Simulation summary

According to r2SCAN meta-GGA, L21 ScNi<sub>2</sub>Al(110) (ScNi<sub>2</sub>Al-terminated, with ScNi<sub>2</sub>Al beneath) has a work function φ of 3.94 eV.